DFT results

With r2SCAN+rVV10, we obtain for 85.1SiO2–14.9Al2O3 glass (mol%) (remark: a learned potential made the glass; the cells have voids; this method failed its lab check; its conductivities tend to be low) a Allen-Feldman thermal conductivity (100 K) of 0.436 W/(m K), a Allen-Feldman thermal conductivity (150 K) of 0.613 W/(m K), a Allen-Feldman thermal conductivity (200 K) of 0.739 W/(m K), a Allen-Feldman thermal conductivity (250 K) of 0.832 W/(m K), a Allen-Feldman thermal conductivity (400 K) of 0.999 W/(m K) and a Allen-Feldman thermal conductivity (500 K) of 1.06 W/(m K).
With r2SCAN, we obtain for Al2Ba3Ge2 in Immm a density of 4.51 g/cm³, an energy above competing phases of -22 meV/atom, a cohesive energy of 3.59 eV/atom and a states at Fermi level of 0.37 per eV per atom.